Calculations on CoRhSb2 in Pmma with DFT (r2SCAN) yield a nearest-neighbour bond length d(Co–Sb) of 2.58 Å and a nearest-neighbour bond length d(Rh–Sb) of 2.67 Å.
With r²SCAN+rVV10, we obtain for triclinic C$_{13}$H$_6$CrO$_5$ in P$\bar{1}$, No. 2 a nearest-neighbour bond length d(H–C) of 1.08 Å, a nearest-neighbour bond length d(C–O) of 1.15 Å, a shortest C–C distance of 1.34 Å and a nearest-neighbour bond length d(Cr–C) of 1.83 Å.
Calculations on orthorhombic Co$_2$YGeC in Cmcm, No. 63 with DFT (r2SCAN) yield a nearest-neighbour bond length d(Co–C) of 1.74 Å, a nearest-neighbour bond length d(Co–Ge) of 2.39 Å and a nearest-neighbour bond length d(Y–C) of 2.59 Å.
With DFT (r2SCAN), we obtain for orthorhombic Cu$_5$Pd$_5$La$_2$ in Pmmm, No. 47 a shortest Cu–Cu distance of 2.55 Å, a nearest-neighbour bond length d(Pd–Cu) of 2.61 Å and a nearest-neighbour bond length d(La–Pd) of 2.94 Å.
With DFT (r2SCAN), we obtain for monoclinic Pb$_2$AgCsF$_8$ in P2/m, No. 10 a nearest-neighbour bond length d(Ag–F) of 2.05 Å, a nearest-neighbour bond length d(Pb–F) of 2.28 Å and a nearest-neighbour bond length d(Cs–F) of 3.08 Å.
With r²SCAN+rVV10, we obtain for monoclinic Ga$_2$HgPbI$_8$ in C2/m, No. 12 a nearest-neighbour bond length d(Ga–I) of 2.53 Å, a nearest-neighbour bond length d(Pb–I) of 3.26 Å and a nearest-neighbour bond length d(Hg–I) of 3.89 Å.
With DFT (r2SCAN), we obtain for triclinic Au$_3$Pd$_8$Fe in P$\bar{1}$, No. 2 a shortest Pd–Pd distance of 2.69 Å, a nearest-neighbour bond length d(Fe–Pd) of 2.72 Å and a nearest-neighbour bond length d(Pd–Au) of 2.75 Å.
Calculations on tetragonal SrHBr in P4/nmm, No. 129 with DFT (r2SCAN) yield a nearest-neighbour bond length d(Sr–H) of 2.52 Å and a nearest-neighbour bond length d(Sr–Br) of 3.21 Å.
Calculations on elpasolite ScNaK$_2$F$_6$ in Fm$\bar{3}$m, No. 225 with DFT (r2SCAN) yield a nearest-neighbour bond length d(Sc–F) of 2.01 Å, a nearest-neighbour bond length d(Na–F) of 2.21 Å and a nearest-neighbour bond length d(K–F) of 2.98 Å.
Calculations on orthorhombic Ru$_6$Ti$_5$Hf in Immm, No. 71 with DFT (r2SCAN) yield a nearest-neighbour bond length d(Ti–Ru) of 2.62 Å and a nearest-neighbour bond length d(Hf–Ru) of 2.70 Å.
Calculations on orthorhombic RhBa$_2$O$_5$ in Pnma, No. 62 with DFT (r2SCAN) yield a nearest-neighbour bond length d(Rh–O) of 1.86 Å and a nearest-neighbour bond length d(Ba–O) of 2.69 Å.
With DFT (r2SCAN), we obtain for tetragonal RhNb$_2$Hf$_2$ in I4/mmm, No. 139 a shortest Nb–Nb distance of 2.78 Å and a nearest-neighbour bond length d(Hf–Rh) of 2.84 Å.
Calculations on orthorhombic In$_3$IrNb$_{12}$ in Pmmm, No. 47 with DFT (r2SCAN) yield a shortest Nb–Nb distance of 2.45 Å, a nearest-neighbour bond length d(Nb–Ir) of 2.86 Å and a nearest-neighbour bond length d(Nb–In) of 2.91 Å.
Calculations on orthorhombic Mn$_2$YGeN in Cmcm, No. 63 with DFT (r2SCAN) yield a nearest-neighbour bond length d(Mn–N) of 1.87 Å, a nearest-neighbour bond length d(Mn–Ge) of 2.48 Å and a nearest-neighbour bond length d(Y–N) of 2.61 Å.
Calculations on Ba2YMnO6 in Fm-3m with r²SCAN+U yield a nearest-neighbour bond length d(Mn–O) of 1.91 Å, a nearest-neighbour bond length d(Y–O) of 2.23 Å and a nearest-neighbour bond length d(Ba–O) of 2.93 Å.
Calculations on HfTiCAs in P63mc with DFT (r2SCAN) yield a nearest-neighbour bond length d(Ti–C) of 2.24 Å, a nearest-neighbour bond length d(Hf–C) of 2.29 Å and a nearest-neighbour bond length d(Ti–As) of 2.59 Å.
Calculations on monoclinic Nb$_3$BaO$_7$N in Cm, No. 8 with DFT (r2SCAN) yield a nearest-neighbour bond length d(Nb–N) of 1.77 Å, a nearest-neighbour bond length d(Nb–O) of 1.78 Å and a nearest-neighbour bond length d(Ba–O) of 2.69 Å.
With DFT (r2SCAN), we obtain for rhombohedral RhFe$_4$ in R$\bar{3}$m, No. 166 a shortest Fe–Fe distance of 2.48 Å and a nearest-neighbour bond length d(Fe–Rh) of 2.53 Å.
With DFT (r2SCAN), we obtain for ScHf2Mn9 in P1 a shortest Mn–Mn distance of 2.48 Å, a nearest-neighbour bond length d(Hf–Mn) of 2.89 Å and a nearest-neighbour bond length d(Sc–Mn) of 2.90 Å.
With r²SCAN+rVV10, we obtain for monoclinic LiHCl$_2$ in Cm, No. 8 a nearest-neighbour bond length d(H–Cl) of 1.32 Å and a nearest-neighbour bond length d(Li–Cl) of 2.33 Å.
Calculations on Pd8AlGe2 in C2/m with DFT (r2SCAN) yield a nearest-neighbour bond length d(Pd–Ge) of 2.44 Å and a nearest-neighbour bond length d(Pd–Al) of 2.54 Å.
Calculations on rhombohedral MoZnO$_2$ in R$\bar{3}$m, No. 166 with r²SCAN+U yield a nearest-neighbour bond length d(Zn–O) of 2.00 Å and a nearest-neighbour bond length d(Mo–O) of 2.13 Å.
Calculations on tetragonal InPd$_5$Ni$_2$La$_2$ in P4/mbm, No. 127 with DFT (r2SCAN) yield a nearest-neighbour bond length d(Ni–Pd) of 2.60 Å, a nearest-neighbour bond length d(La–Ni) of 2.67 Å and a nearest-neighbour bond length d(Pd–In) of 2.89 Å.
With DFT (r2SCAN), we obtain for Ca2MnPt2 in Immm a nearest-neighbour bond length d(Mn–Pt) of 2.61 Å and a nearest-neighbour bond length d(Ca–Pt) of 3.04 Å.